Calculated properties

Crystal; Symmetry; System; Functional; Remark; Result
ordered Sc0.625Al0.375N; P4mm, no. 99; -; r²SCAN; -; hole conductivity effective mass (directional harmonic mean) 0.387 m_e
C4H6N4O3S2; P-1, no. 2; -; r2SCAN+D3(BJ); doubtful; hole conductivity effective mass (directional harmonic mean) 6.069 m_e
Al2In3SbSe6; C2/m, no. 12; -; HSE06; doubtful: the gap is so narrow that the bands may be inverted; hole conductivity effective mass (directional harmonic mean) 0.301 m_e
Pb2KRbS3; Cm, no. 8; -; HISS; -; "hole conductivity effective mass (directional harmonic mean) 0.513 m_e; max. Γ phonon freq. (computed cell) 276.6 1/cm"
BeGePSb; Cc, no. 9; -; LDA; doubtful: the gap is so narrow that the bands may be inverted; hole conductivity effective mass (directional harmonic mean) 0.155 m_e
Ta3Ca4NaO12; Im-3m, no. 229; -; HSE06; doubtful; hole conductivity effective mass (directional harmonic mean) 2.799 m_e
SiO2 (silicon(IV) oxide); Ama2, no. 40; at 16 GPa; mBJ; -; hole conductivity effective mass (directional harmonic mean) 4.059 m_e
HfKO3; C2/m, no. 12; -; vdW-DF-cx; doubtful; hole conductivity effective mass (directional harmonic mean) 3.663 m_e
ZnRbSb; P63/mmc, no. 194; -; LDA; doubtful: the gap is so narrow that the bands may be inverted; hole conductivity effective mass (directional harmonic mean) 0.041 m_e
ordered Cs1.5Rb0.5TlCl5; Pmm2, no. 25; -; r²SCAN; doubtful; hole conductivity effective mass (directional harmonic mean) 2.146 m_e
ordered GeSe0.5Te0.5; Pmn21, no. 31; -; PBEsol; -; hole conductivity effective mass (directional harmonic mean) 0.231 m_e
Zn2Sb2O7; C2/m, no. 12; +2.4% uniaxial strain along [001]; PBEsol; -; "hole conductivity effective mass (directional harmonic mean) 2.827 m_e; strain-induced change in total energy 0.657 meV per atom; σ (uniaxial, tension positive) 0.756 GPa"